Computed values

crystal	symmetry	theory	result
GeSnO4	C2	PBEsol	volume of the unit cell 446.4 Å³; number of atoms in the cell 24
Ba3Si	#193	PBE+D3(BJ)	volume of the unit cell 425.8 Å³; number of formula units Z 2
Cd2BaP2	#164	r²SCAN-L	volume of the unit cell (Z = 1) 129.1 Å³
SrGa2As2O7	Pnma	r2SCAN	volume of the unit cell 765.6 Å³; number of formula units Z 4
Mg8TeS3Se4	#166	PBEsol	volume of the unit cell (hexagonal axes, 48 atoms) 953.3 Å³; volume per atom 19.86 Å³
PuMg2K3Cl9	#164	r²SCAN+U	volume of the unit cell (Z = 1) 421.1 Å³
BeB2O4	#148	r2SCAN	volume of the unit cell (hexagonal axes) 893.3 Å³; number of formula units Z 18
double perovskite neodymium magnesium titanate	-	r2SCAN	volume of the unit cell (20 atoms) 238.6 Å³
BaGa12O19	P63mc	r2SCAN	volume of the unit cell (Z = 2) 672.0 Å³
Al2S2Se	#109	PBEsol	volume of the unit cell (20 atoms) 479.7 Å³
NiRbI3	#194	r²SCAN+rVV10	volume of the unit cell (Z = 2) 353.0 Å³
CCl3F3Ge	#12	rVV10	volume of the unit cell 676.4 Å³; number of atoms in the cell 32